[r2SCAN+SOC] orthorhombic MgGaAl [Imma, orthorhombic]: volume of the unit cell = 218.1 Å³, number of atoms in the cell = 12